According to r2SCAN, Ge6SSe4Te (P3m1, #156) has a CBM effective mass of 0.25 mₑ.
According to HSE06+D3, silyl fluoride (P21/c, #14) (+1.5% shear strain between [001] and [010]) has a CBM effective mass of 0.98 mₑ.
According to r²SCAN+rVV10, Sr2SnS4 (Pnma, #62) has a CBM effective mass of 0.64 mₑ.
At the WC level, Be4ZnTe5 (I-4m2) shows a CBM effective mass of 0.37 mₑ.
At the PBEsol level, Ag2CuPO4 (P1, #1) (+1.6% uniaxial strain along [001]) shows a CBM effective mass of 1.06 mₑ.
According to r²SCAN+rVV10, K3LaP2S8 (P21/c) has a CBM effective mass of 1.50 mₑ.
According to HSE06+SOC, Ba5P4 (Cmce, #64) has a CBM effective mass of 2.00 mₑ.
According to TM, zirconium germanate (C2/m, #12) has a CBM effective mass of 0.54 mₑ.
According to optB88-vdW, PbZnTe2 (R3m) (+1% biaxial strain in the (0001) plane) has a CBM effective mass of 0.20 mₑ.
At the HSE06+D3 level, an isolated sheet of 1T-calcium iodide (2 layers) shows a CBM effective mass of 0.54 mₑ.
At the r²SCAN+rVV10 level, scandium(III) selenide (R-3m, #166) shows a CBM effective mass of 0.69 mₑ.
According to r²SCAN+rVV10, Sr5Bi3H (I4/mcm) has a CBM effective mass of 0.54 mₑ.